Formula	Symmetry	Functional	Remark	r²SCAN+rVV10 κl,avg at T = 300 K and grain size d = 20 nm [W/(m·K)]
tetragonal HgSnAs2	I-42d, No. 122	Boltzmann equation in r²SCAN+rVV10	without scattering by electrons	0.550